Calculations on electron carriers in Cu4BaAs2 (R-3m) with r2SCAN + spin-orbit coupling (remark: The undoped crystal's own electrons and holes change the coefficient by 10 μV/K or more up to 10²¹ per cm³ at 300 K, up to 10²¹ at 600 K and up to 10²¹ at 900 K, and the second set's often at heavier doping and lower temperature too. Those values hang on the overlap, and on giving electrons and holes the same relaxation time. r2SCAN can close a real gap) yield a Seebeck coefficient S at T = 600 K and doping concentration 1e+21 cm⁻³ of -11 uV/K.